Crystal, Symmetry, Method, Volume [Å³/atom]
Mo3GeSi5, Imm2, r2SCAN+SOC, 13.6